{"formula": "BaSm2Mn2Sb4", "sg": "I-42d", "xc": "a test of r2SCAN's magnetic order (no splitting calculated)", "mean altermagnetic splitting in HSE06 [eV]": 0.000}
{"formula": "Bi2 Sb1 Se1(112̄0) slab", "sg": "R3̄m", "xc": "r2SCAN+rVV10", "work function [eV]": 4.07}
{"formula": "AgTaF6", "sg": "P42/mcm", "case": "holes", "xc": "r2SCAN with spin–orbit coupling", "remark": "The holes are so heavy that they may hop rather than move in bands, which the calculation assumes", "Seebeck coefficient at 900 K (doping 1e+18 per cm³) [μV/K]": 852, "Seebeck coefficient at 900 K (doping 1e+19 per cm³) [μV/K]": 653, "Seebeck coefficient at 900 K (doping 1e+20 per cm³) [μV/K]": 455, "Seebeck coefficient at 900 K (doping 1e+21 per cm³) [μV/K]": 255}
{"formula": "C1b MnNiSb(100) slab", "case": "terminated by a half layer of Ni, with MnSb beneath", "xc": "r²SCAN", "surface energy [J/m²]": 1.44}
{"formula": "As1 Be1 P1 Sn1", "sg": "I2₁2₁2₁", "xc": "optPBE-vdW", "energy of formation [eV per atom]": -0.23}
{"formula": "Cs1 Ir1 K2 O4", "sg": "I4/mmm", "xc": "r²SCAN", "quadrupole coupling size (K) [MHz]": 1.08, "highest NQR line (K) [MHz]": 0.538, "field gradient Vzz (O) [×10²¹ V/m²]": -1.95, "quadrupole coupling size (O) [MHz]": 1.21, "highest NQR line (O) [MHz]": 0.349}
{"formula": "Se2 Zr1", "sg": "R3̄m", "case": "at 600 K", "xc": "r2SCAN+rVV10", "lattice thermal conductivity (a) [W/(m K)]": 5.2, "lattice thermal conductivity (b) [W/(m K)]": 5.2, "lattice thermal conductivity (c) [W/(m K)]": 1.1}
{"formula": "BaAgSF", "sg": "P4/nmm", "case": "electrons", "xc": "r2SCAN with spin–orbit coupling", "highest power factor over relaxation time (300 K) [×10¹⁰ W/(m K² s)]": 2.6, "highest power factor over relaxation time (600 K) [×10¹⁰ W/(m K² s)]": 6.7, "highest power factor over relaxation time (900 K) [×10¹⁰ W/(m K² s)]": 11}
{"formula": "amorphous Si₀.₆₃La₀.₃₇OxNy (N/(N+O) = 0.15)", "xc": "HSE06", "remark": "a learned potential made the glass", "calculated gap with tail states [eV]": 4.772}
{"formula": "Au3 Ca2 Ga1", "sg": "Pmm2", "xc": "HSE06", "lowest optical phonon at the zone centre (negative if imaginary) [cm⁻¹]": 44.62}
{"formula": "MgSn4Te5", "sg": "R-3m", "case": "at 300 K", "xc": "r2SCAN+rVV10", "remark": "These force constants put the top of the spectrum at 202 cm⁻¹, where frozen waves give 222, so the fit is doubtful", "frequency below which heat is carried (50%) [cm-1]": 43, "frequency below which heat is carried (90%) [cm-1]": 94}
{"formula": "Mn1 S2", "sg": "R3̄m", "case": "+1.2% biaxial strain in the (0001) plane", "xc": "r2SCAN+rVV10", "lowest optical phonon at the zone centre (negative if imaginary) [cm⁻¹]": 259.1}
{"formula": "Li1 O4 Rb1 Zn3", "sg": "Cm", "xc": "r²SCAN", "energy above hull [meV/atom]": 6, "cohesive energy [eV/atom]": 3.68, "density [g/cm³]": 5.16}
{"formula": "C1 Ce6 Mg23", "sg": "Fm3̄m", "xc": "r²SCAN", "reflectance (450 nm) [%]": 66, "reflectance (550 nm) [%]": 62, "reflectance (633 nm) [%]": 65, "reflectance (650 nm) [%]": 66}
{"formula": "Mn1 Nb1 Rh6", "sg": "P4/mmm", "xc": "r²SCAN", "electrons per atom (filled shells, Nb 4d)": 4.0, "band centre from the Fermi level (filled shells, Nb 4d) [eV]": -3.16, "electrons per atom (filled shells, Mn 3d)": 5.5, "band centre from the Fermi level (filled shells, Mn 3d) [eV]": -2.82, "electrons per atom (filled shells, Rh 4d)": 8.2, "band centre from the Fermi level (filled shells, Rh 4d) [eV]": -2.84}
{"formula": "Au5 Si1 Sn1", "sg": "P4/mmm", "xc": "r²SCAN", "states at the Fermi level [per eV per atom]": 0.33}
{"formula": "kyanite (Al₂SiO₅)", "xc": "r²SCAN", "highest polar longitudinal frequency [cm-1]": 1095}
{"formula": "K2 O3 Zr1", "sg": "Pnma", "xc": "HSE06", "calculated band gap [eV]": 5.29}
{"formula": "Fe2 Ho1 Si2", "sg": "I4/mmm", "xc": "r²SCAN", "nearest neighbours (Si–Si) [Å]": 2.37, "nearest neighbours (Fe–Si) [Å]": 2.39, "nearest neighbours (Ho–Si) [Å]": 2.96}
{"formula": "Ag1 Ba2 Ga3 In4", "sg": "P4̄m2", "xc": "r²SCAN", "mean Bader basin volume (Ba) [Å³]": 28.3, "mean Bader basin volume (Ag) [Å³]": 25.3, "mean Bader basin volume (In) [Å³]": 27.0, "mean Bader basin volume (Ga) [Å³]": 24.6}
{"formula": "Ge2 Pt1", "sg": "Pnnm", "xc": "PBEsol with spin–orbit coupling", "root mean square Fermi speed [×10⁶ m/s]": 0.57, "coupling weighted logarithmic mean phonon energy [meV]": 13, "coupling weighted root mean square phonon energy [meV]": 17, "lambda times mean square phonon energy [meV²]": 110, "phonon energy below which half of lambda lies [meV]": 13, "highest phonon energy [meV]": 31}
{"formula": "WSi₂(001)/In₂O₃(100) interface", "xc": "r2SCAN+rVV10 with HSE06 band edges", "remark": "this method failed a lab check: a barrier's change between two metals on one substrate", "electron barrier [eV]": -0.34, "hole barrier [eV]": 2.95}
{"formula": "MgZnO2", "sg": "Pmc21", "xc": "r²SCAN", "calculated non-polar reference's band gap [eV]": 2.09}
{"formula": "ZrO₂ with a crystalline Ta overlayer, with 7 O/nm² at the interface", "xc": "r²SCAN", "remark": "a learned potential made the glass", "work function of the parted electrode [eV]": 5.073, "unrelaxed work of separation [J/m²]": 2.785}